Simulation summary

tetragonal Rh2ZnSn [P4/mmm]; DFT-r2SCAN; EFG Vzz (Rh): -4.10 ×10²¹ V/m²; EFG asymmetry (Rh): 0.56; EFG Vzz (Zn): -2.26 ×10²¹ V/m²; EFG asymmetry (Zn): 0.00; abs(CQ) for Zn: 6.66 MHz; highest nuclear quadrupole resonance frequency of zinc: 2.00 MHz
CaAuScTe3 [P21/m]; r²SCAN+rVV10; EFG Vzz (Ca): -1.09 ×10²¹ V/m²; EFG asymmetry (Ca): 0.80; abs(CQ) for Ca: 1.07 MHz; highest nuclear quadrupole resonance frequency of calcium: 0.214 MHz; EFG Vzz (Sc): 0.94 ×10²¹ V/m²; EFG asymmetry (Sc): 0.96
orthorhombic Y2UPuO8 [Pmmm]; r²SCAN+U; EFG Vzz (Y): 2.53 ×10²¹ V/m²; EFG asymmetry (Y): 0.24
Y2Pd2In [C2/c]; DFT-r2SCAN; EFG Vzz (In): -4.75 ×10²¹ V/m²; EFG asymmetry (In): 0.46; abs(CQ) for In: 88.6 MHz; highest nuclear quadrupole resonance frequency of indium: 14.5 MHz
monoclinic NaTl2NpS4 [P2/m]; r²SCAN+rVV10; EFG Vzz (Na): -0.44 ×10²¹ V/m²; EFG asymmetry (Na): 0.50; abs(CQ) for Na: 1.10 MHz; highest nuclear quadrupole resonance frequency of sodium: 0.571 MHz
trigonal FePt2O6 [P-31m]; DFT-r2SCAN; EFG Vzz (Fe): -1.18 ×10²¹ V/m²; EFG asymmetry (Fe): 0.00; EFG Vzz (O): -13.4 ×10²¹ V/m²; EFG asymmetry (O): 0.09; abs(CQ) for O: 8.30 MHz; highest nuclear quadrupole resonance frequency of oxygen: 2.49 MHz
LaAg2GaGe [P4/nmm]; DFT-r2SCAN; EFG Vzz (La): 6.37 ×10²¹ V/m²; EFG asymmetry (La): 0.00; abs(CQ) for La: 31.7 MHz; highest nuclear quadrupole resonance frequency of lanthanum: 6.80 MHz; EFG Vzz (Ga): -5.42 ×10²¹ V/m²; EFG asymmetry (Ga): 0.00
hexagonal Ti4InC2Se [P-6m2]; DFT-r2SCAN; EFG Vzz (In): -24.5 ×10²¹ V/m²; EFG asymmetry (In): 0.00; abs(CQ) for In: 457 MHz; highest nuclear quadrupole resonance frequency of indium: 76.2 MHz; EFG Vzz (C): 0.25 ×10²¹ V/m²; EFG asymmetry (C): 0.00
orthorhombic Mg2Pt5In [Pbam]; DFT-r2SCAN; EFG Vzz (Mg): -0.44 ×10²¹ V/m²; EFG asymmetry (Mg): 0.71; abs(CQ) for Mg: 2.12 MHz; highest nuclear quadrupole resonance frequency of magnesium: 0.588 MHz; EFG Vzz (In): -5.83 ×10²¹ V/m²; EFG asymmetry (In): 0.94
rhombohedral MgZr2 [R-3m]; DFT-r2SCAN; EFG Vzz (Mg): -1.81 ×10²¹ V/m²; EFG asymmetry (Mg): 0.00; abs(CQ) for Mg: 8.73 MHz; highest nuclear quadrupole resonance frequency of magnesium: 2.62 MHz; EFG Vzz (Zr): 6.36 ×10²¹ V/m²; EFG asymmetry (Zr): 0.00
NdMnB4 [Pbam]; DFT-r2SCAN; EFG Vzz (Mn): -4.60 ×10²¹ V/m²; EFG asymmetry (Mn): 0.71; abs(CQ) for Mn: 36.7 MHz; highest nuclear quadrupole resonance frequency of manganese: 10.2 MHz
tetragonal BeCdSn2As4 [I-42m]; r²SCAN+rVV10; EFG Vzz (Be): -0.015 ×10²¹ V/m²; EFG asymmetry (Be): 0.00; abs(CQ) for Be: 0.019 MHz; highest nuclear quadrupole resonance frequency of beryllium: 0.009 MHz; EFG Vzz (Cd): 4.79 ×10²¹ V/m²; EFG asymmetry (Cd): 0.00
monoclinic La2C2S [C2/c]; DFT-r2SCAN; EFG Vzz (La): 10.6 ×10²¹ V/m²; EFG asymmetry (La): 0.73; abs(CQ) for La: 52.7 MHz; highest nuclear quadrupole resonance frequency of lanthanum: 10.6 MHz; EFG Vzz (C): -5.17 ×10²¹ V/m²; EFG asymmetry (C): 0.44
tetragonal Rb2BiInTe4 [I-42m]; r²SCAN+rVV10; EFG Vzz (Te): -37.1 ×10²¹ V/m²; EFG asymmetry (Te): 0.10
Mg2CrI6 [C2/m]; r²SCAN+U+rVV10; EFG Vzz (Mg): 0.26 ×10²¹ V/m²; EFG asymmetry (Mg): 0.42; abs(CQ) for Mg: 1.26 MHz; highest nuclear quadrupole resonance frequency of magnesium: 0.365 MHz; EFG Vzz (Cr): -5.98 ×10²¹ V/m²; EFG asymmetry (Cr): 0.11
tetragonal Ca2CuZn4Ga3 [P-4m2]; DFT-r2SCAN; EFG Vzz (Ca): 0.98 ×10²¹ V/m²; EFG asymmetry (Ca): 0.47; abs(CQ) for Ca: 0.971 MHz; highest nuclear quadrupole resonance frequency of calcium: 0.203 MHz; EFG Vzz (Cu): 0.64 ×10²¹ V/m²; EFG asymmetry (Cu): 0.00
CdC2O4·3H2O [P-1]; r²SCAN+rVV10; EFG Vzz (Cd): 3.26 ×10²¹ V/m²; EFG asymmetry (Cd): 0.45
orthorhombic Ba2MgAu2 [Ibam]; DFT-r2SCAN; EFG Vzz (Ba): -1.31 ×10²¹ V/m²; EFG asymmetry (Ba): 0.96; abs(CQ) for Ba: 7.49 MHz; highest nuclear quadrupole resonance frequency of barium: 4.28 MHz; EFG Vzz (Mg): 0.63 ×10²¹ V/m²; EFG asymmetry (Mg): 0.14
rhombohedral PbZrO3 [R-3c]; DFT-r2SCAN; EFG Vzz (O): -2.06 ×10²¹ V/m²; EFG asymmetry (O): 0.19; abs(CQ) for O: 1.27 MHz; highest nuclear quadrupole resonance frequency of oxygen: 0.379 MHz
tetragonal K2Mg2InCl7 [I4/mmm]; r²SCAN+rVV10; EFG Vzz (K): -0.88 ×10²¹ V/m²; EFG asymmetry (K): 0.00; abs(CQ) for K: 1.28 MHz; highest nuclear quadrupole resonance frequency of potassium: 0.640 MHz; EFG Vzz (Mg): -0.25 ×10²¹ V/m²; EFG asymmetry (Mg): 0.00
rhombohedral BaAu5In [R-3m]; DFT-r2SCAN; EFG Vzz (In): -13.0 ×10²¹ V/m²; EFG asymmetry (In): 0.00; abs(CQ) for In: 243 MHz; highest nuclear quadrupole resonance frequency of indium: 40.5 MHz
monoclinic Y3Pd2Cu4 [C2/m]; DFT-r2SCAN; EFG Vzz (Pd): 7.80 ×10²¹ V/m²; EFG asymmetry (Pd): 0.64; abs(CQ) for Pd: 124 MHz; highest nuclear quadrupole resonance frequency of palladium: 35.0 MHz
monoclinic FrAuCl4 [C2/c]; r²SCAN+rVV10; EFG Vzz (Fr): 7.93 ×10²¹ V/m²; EFG asymmetry (Fr): 0.22
C26H34N4O6S2 [P-1]; r²SCAN+rVV10; EFG Vzz (S): -18.4 ×10²¹ V/m²; EFG asymmetry (S): 0.97; abs(CQ) for S: 30.8 MHz; highest nuclear quadrupole resonance frequency of sulfur: 17.7 MHz